| crystal | space group | method | result | experiment |
|---|---|---|---|---|
| Rb₂Li₂TeSe | P4mm | r²SCAN+rVV10 shifted to the HSE06 gap | ordinary index n_o at 589 nm (E ⊥ c) 2.15; n_c(589 nm) 2.16 | - |
| GaGeI₃ | Cmcm | r²SCAN+rVV10 shifted to the HSE06 gap | refractive index n_a at 589 nm 3.53; index of refraction along b at a wavelength of 589 nm 3.30; n_c(589 nm) 3.38 | - |
| ferrotapiolite (iron(II) tantalate) | - | r²SCAN+U shifted to the HSE06 gap | ordinary index n_o at 589 nm (E ⊥ c) 2.30; n_c(589 nm) 2.39 | refractive index 2.27 (tapiolite, single crystal, at 671 nm, in the basal plane, natural mineral, Li light), refractive index 2.42 (tapiolite, single crystal, at 589 nm, along c) |
| CsPr(CO3)2 | P-1 | r²SCAN shifted to the HSE06 gap | n(589 nm) at 20° from the b axis 1.66; refractive index for 589 nm light polarised at an angle of 40° to the a-axis 1.68; refractive index at 589 nm at 23° to the c axis 1.73 | - |
| Bi₁₀O₁₂(SeO₄)₃ | C2 | r²SCAN shifted to the HSE06 gap | n(589 nm, E ⊥ ab) 2.18; index of refraction along b at a wavelength of 589 nm 2.23; refractive index n_a at 589 nm 2.26 | - |
| FrNaCdS₂ | I4̄m2 | r²SCAN+rVV10 shifted to the HSE06 gap | ordinary index n_o at 589 nm (E ⊥ c) 2.25; n_c(589 nm) 2.21 | - |
| YZnPO | R3̄m | r²SCAN shifted to the HSE06 gap | ordinary index n_o at 589 nm (E ⊥ c) 2.99; n_c(589 nm) 3.00 | - |
| RbNaMg₂P₂ | P4mm | r²SCAN+rVV10 shifted to the HSE06 gap | ordinary index n_o at 589 nm (E ⊥ c) 2.86; n_c(589 nm) 2.82 | - |
| Li₂MnGeSe₄ | Pmn2₁ | r²SCAN shifted to the HSE06 gap | refractive index n_a at 589 nm 2.49; index of refraction along b at a wavelength of 589 nm 2.42; n_c(589 nm) 2.47 | - |
| RbKMnS₃ | P1̄ | r²SCAN+rVV10 shifted to the HSE06 gap | n(589 nm) at 28° from the b axis 1.79; refractive index for 589 nm light polarised at an angle of 8° to the a-axis 2.10; refractive index at 589 nm at 23° to the c axis 3.11 | - |
| Sr₄NiRe₂O₁₂ | R3̄m | r²SCAN+U shifted to the HSE06 gap | ordinary index n_o at 589 nm (E ⊥ c) 2.44; n_c(589 nm) 2.42 | - |
| Rb₃MoO₃F₃ | R3 | r²SCAN shifted to the HSE06 gap | ordinary index n_o at 589 nm (E ⊥ c) 1.73; n_c(589 nm) 1.58 | Rb3MoO3F3 (phase not stated): refractive index 1.583 (at 589 nm) |
| W₂TeS₃ | P6̄m2 | r²SCAN+rVV10 shifted to the HSE06 gap | ordinary index n_o at 589 nm (E ⊥ c) 4.09; n_c(589 nm) 3.38 | - |
| Rb₄P₂Se₉ | C2/c | r²SCAN+rVV10 shifted to the HSE06 gap | refractive index for 589 nm light polarised at an angle of 11° to the a-axis 2.31; index of refraction along b at a wavelength of 589 nm 2.37; refractive index at 589 nm at 14° to the c axis 2.66 | - |
| C₂₀H₃₈N₂O₈ | P1̄ | r²SCAN+rVV10 shifted to the HSE06 gap | refractive index at 589 nm at 42° to the c axis 1.57; refractive index for 589 nm light polarised at an angle of 21° to the a-axis 1.61; n(589 nm) at 19° from the b axis 1.65 | - |
| Li2YPuTe4 | P2/m | r²SCAN+rVV10 shifted to the HSE06 gap | refractive index at 589 nm nearly parallel to a* 2.86; index of refraction along b at a wavelength of 589 nm 3.12; refractive index at 589 nm at 5° to the c axis 3.23 | - |
| HgRuBr₆ | C2/m | r²SCAN+rVV10 shifted to the HSE06 gap | refractive index at 589 nm at 44° to the c axis 2.36; n(589 nm) at 31° from the b axis 2.52; refractive index for 589 nm light polarised at an angle of 53° to the a-axis 2.70 | - |
| TlCu₂TaS₄ | Ama2 | r²SCAN shifted to the HSE06 gap | refractive index n_a at 589 nm 2.64; index of refraction along b at a wavelength of 589 nm 2.65; n_c(589 nm) 2.76 | - |
| Li4OsH6 | R-3c | r²SCAN shifted to the HSE06 gap with spin–orbit coupling | ordinary index n_o at 589 nm (E ⊥ c) 2.03; n_c(589 nm) 2.05 | - |
| BaPt(SO4)2 | C2/m | r²SCAN shifted to the HSE06 gap | refractive index at 589 nm nearly parallel to a* 1.63; index of refraction along b at a wavelength of 589 nm 1.71; refractive index at 589 nm at 7° to the c axis 1.73 | - |
| Pb₄Te₃I₂ | C2/m | r²SCAN+rVV10 shifted to the HSE06 gap | refractive index at 589 nm at 46° to the c axis 4.27; refractive index for 589 nm light polarised at an angle of 18° to the a-axis 5.38; index of refraction along b at a wavelength of 589 nm 5.77 | - |
| NaCuTe | P4/nmm | r²SCAN shifted to the HSE06 gap | ordinary index n_o at 589 nm (E ⊥ c) 3.11; n_c(589 nm) 3.04 | - |
| C₉H₁₃NO₃ | P1̄ | r²SCAN+rVV10 shifted to the HSE06 gap | n(589 nm) at 52° from the b axis 1.61; refractive index for 589 nm light polarised at an angle of 14° to the a-axis 1.66; refractive index at 589 nm at 39° to the c axis 1.72 | - |
| LaCrO4Br | C2/m | r²SCAN shifted to the HSE06 gap | index of refraction along b at a wavelength of 589 nm 2.17; n_c(589 nm) 2.27; index of refraction for 589 nm light polarized perpendicular to the bc-plane 2.38 | - |